DFT results

At the r2SCAN + SOC level, NiCa2H4 in No. 15 shows a valence spin splitting of 0.00 meV, a valence spin splitting coefficient α of 0.00 eV Å, a conduction spin splitting of 0.00 meV and a conduction spin splitting coefficient α of 0.00 eV Å.
At the r2SCAN + SOC level, C16H18O2 in No. 15 shows a valence spin splitting of 0.00 meV, a valence spin splitting coefficient α of 0.00 eV Å, a conduction spin splitting of 0.00 meV and a conduction spin splitting coefficient α of 0.00 eV Å.
According to r2SCAN + SOC, PtSe in No. 84 has a valence spin splitting of 0.00 meV, a valence spin splitting coefficient α of 0.00 eV Å, a conduction spin splitting of 0.00 meV and a conduction spin splitting coefficient α of 0.00 eV Å.
According to r2SCAN + SOC, GaLi3Cs2O4 in No. 72 has a valence spin splitting of 0.00 meV, a valence spin splitting coefficient α of 0.00 eV Å, a conduction spin splitting of 0.00 meV and a conduction spin splitting coefficient α of 0.00 eV Å.